Calculated properties

Calculations on diiron arsenide (#189) with OFR2 yield a magnetic moment per formula unit of 3.11 μB.
Calculations on Ba₃AgGa (#12) with r2SCAN meta-GGA yield a magnetic moment per formula unit of 0.21 μB.
With r2SCAN meta-GGA, we obtain for MgInSiN3 (Pna21) a magnetic moment per formula unit of 0.00 μB.
With r2SCAN meta-GGA, we obtain for ZrNbO4 (P-1) a magnetic moment per formula unit of 1.00 μB.
Calculations on CuAl2-type iron digermanide with rVV10 (remark: other calculations of this phase find no net moment) yield a magnetic moment per formula unit of 1.26 μB.
Calculations on Na3MnCl5 (I4/mcm) with HSE06 hybrid DFT (remark: another spin order may be lower) yield a magnetic moment per formula unit of 5.00 μB.
With r2SCAN meta-GGA, we obtain for Hf₂Os₃Al₂ (#139) a magnetic moment per formula unit of 0.00 μB.
Calculations on BaMnTaN₃ (#14) with r2SCAN meta-GGA yield a magnetic moment per formula unit of 0.00 μB.
With DFT (PBEsol), we obtain for Cr₅Rh (#123) (remark: doubtful) a magnetic moment per formula unit of 1.76 μB.
Calculations on Hg₂GaSCl₂ (#12) with HSEsol yield a magnetic moment per formula unit of 0.00 μB.
Calculations on xenotime ytterbium(III) phosphate with AM05 yield a magnetic moment per formula unit of 1.00 μB.
Calculations on RuPd2Co3Si3 (Amm2) with LDA (VWN) yield a magnetic moment per formula unit of 0.00 μB.